First-principles data

Pd3Ca4Ge (space group Pmm2, no. 25) by DFT (r2SCAN) -> width of hyperbolic range 0.06 eV, mean interband ε2 from 800 to 2500 nm 28
WHf2S3Se3 (space group P3m1, no. 156) by rVV10 -> lowest optical phonon at the zone centre (negative if imaginary) 20.03 cm⁻¹
Sn2MnO6 (space group P4_2/mnm, no. 136), (110) surface plane by r²SCAN+U -> surface energy 1.23 J/m²
In(110) [I4/mmm]/TaAs(001) [I4_1md] stack by r²SCAN+rVV10 -> shortest distance across 3.01 Å, contact potential -0.166 eV